crystal; space group; functional; result
Be1 Cd1 S2; Pna2₁; r2SCAN; "mean Bader charge (Cd) 0.94 e; mean Bader charge (Be) 1.68 e; mean Bader charge (S) -1.31 e"
Cu5 Mg13 Y5; Cmcm; r2SCAN; "mean Bader charge (Y) 1.45 e; mean Bader charge (Mg) 0.63 e; mean Bader charge (Cu) -3.10 e"
ZrFeGa; Imma; r2SCAN; "mean Bader charge (Zr) 1.25 e; mean Bader charge (Fe) -0.54 e; mean Bader charge (Ga) -0.71 e"
Mo1 Ru2 V5; I4/mmm; r2SCAN; "mean Bader charge (V) 0.71 e; mean Bader charge (Mo) -0.59 e; mean Bader charge (Ru) -1.49 e"
BaLaAuS3; Cmcm; r2SCAN+rVV10; "mean Bader charge (Ba) 1.50 e; mean Bader charge (La) 1.88 e; mean Bader charge (Au) -0.09 e; mean Bader charge (S) -1.10 e"
Al2 Ir1 Pt1 Sn2 Y3; Amm2; r2SCAN; "mean Bader charge (Y) 1.65 e; mean Bader charge (Ir) -3.07 e; mean Bader charge (Pt) -1.59 e; mean Bader charge (Al) 1.43 e; mean Bader charge (Sn) -1.58 e"
Ag2 Cd1 Se1 Si1 Te3; Cm; r2SCAN+rVV10; "mean Bader charge (Ag) 0.19 e; mean Bader charge (Cd) 0.67 e; mean Bader charge (Si) 1.22 e; mean Bader charge (Te) -0.45 e; mean Bader charge (Se) -0.90 e"
Ca1 Sc1 Y1; C2/m; r2SCAN; "mean Bader charge (Ca) 1.01 e; mean Bader charge (Y) 0.01 e"
Ca3 Sr1 Zn2; P4mm; r2SCAN; "mean Bader charge (Sr) 1.06 e; mean Bader charge (Ca) 1.08 e; mean Bader charge (Zn) -2.15 e"
Br6 In1 Na2 Sc1; R3; r2SCAN+rVV10; "mean Bader charge (Na) 0.88 e; mean Bader charge (Sc) 1.93 e; mean Bader charge (In) 0.75 e; mean Bader charge (Br) -0.74 e"
K3 Se3 Ta1 Te1; R3m; r2SCAN+rVV10; "mean Bader charge (K) 0.81 e; mean Bader charge (Ta) 1.77 e; mean Bader charge (Te) -1.08 e; mean Bader charge (Se) -1.04 e"
Ni3 Ru1 Si4 Y4; P-4m2; r2SCAN; "mean Bader charge (Y) 1.55 e; mean Bader charge (Ni) -0.58 e; mean Bader charge (Ru) -1.16 e; mean Bader charge (Si) -0.82 e"